Computed values

Sc4GaBiO in Cmcm was studied in r2SCAN, where its Sc 3d PDOS at E<sub>F</sub> (states/eV/Sc atom) equals 0.84, its Ga 4s PDOS at E<sub>F</sub> (states/eV/Ga atom) equals 0.006, its Ga 4p PDOS at E<sub>F</sub> (states/eV/Ga atom) equals 0.27, its Bi 6s PDOS at E<sub>F</sub> (states/eV/Bi atom) equals 0.005, its Bi 6p PDOS at E<sub>F</sub> (states/eV/Bi atom) equals 0.096 and its O 2p PDOS at E<sub>F</sub> (states/eV/O atom) equals 0.045.
Y<sub>2</sub>NS in P6<sub>3</sub>/mmc was studied in r2SCAN, where its Y 4d PDOS at E<sub>F</sub> (states/eV/Y atom) equals 0.64, its N 2p PDOS at E<sub>F</sub> (states/eV/N atom) equals 0.059 and its S 3p PDOS at E<sub>F</sub> (states/eV/S atom) equals 0.062.